DFT results

| crystal | symmetry | case | method | site-averaged isomer shift δ$_{IS}$ (CaSnO$_{3}$ or SnO$_{2}$ reference) [mm/s] |
|---|---|---|---|---|
| Y$_{2}$Pt$_{3}$AuSn$_{4}$ | P$\bar{4}$m2, no. 115 | Sn-119 Moessbauer spectrometry | DFT-r2SCAN | 1.51 |
| Remeika phase Sm$_{3}$Ir$_{4}$Sn$_{13}$ | - | Sn-119 Moessbauer spectrometry | DFT-r2SCAN | 2.05 |
| Sn(PO$_{4}$)(OH) | P$\bar{1}$, no. 2 | Sn-119 Moessbauer spectrometry | DFT-r2SCAN | -0.18 |
| Zr12AlSn3 | P4/mmm | 119Sn Mössbauer spectrum | DFT-r2SCAN | 1.47 |
| Sc2RuSn2 | C2/m | 119Sn Mössbauer spectrum | DFT-r2SCAN | 1.77 |
| Sr$_{2}$Ga$_{2}$Sn$_{3}$ | Cmcm, no. 63 | Sn-119 Moessbauer spectrometry | DFT-r2SCAN | 2.20 |
| Hf$_{3}$Cu$_{4}$Sn$_{4}$ | I$\bar{4}$2m, no. 121 | Sn-119 Moessbauer spectrometry | DFT-r2SCAN | 1.61 |
| Sr$_{2}$Ir$_{4}$ZnSn$_{3}$ | P$\bar{4}$m2, no. 115 | Sn-119 Moessbauer spectrometry | DFT-r2SCAN | 1.56 |
| Ca$_{2}$MgZn$_{3}$Sn$_{4}$ | P$\bar{4}$m2, no. 115 | Sn-119 Moessbauer spectrometry | DFT-r2SCAN | 2.01 |
| La2Cu4AgSn3 | P-4m2 | 119Sn Mössbauer spectrum | DFT-r2SCAN | 1.72 |
| CaAgSn$_{2}$Se$_{4}$ | P2/m, no. 10 | Sn-119 Moessbauer spectrometry | r2SCAN+rVV10 | 3.45 |
| Pd$_{12}$PtSn$_{3}$ | P4/mmm, no. 123 | Sn-119 Moessbauer spectrometry | DFT-r2SCAN | 1.60 |
| Ca$_{3}$Mg$_{4}$Sn$_{4}$ | Immm, no. 71 | Sn-119 Moessbauer spectrometry | DFT-r2SCAN | 1.81 |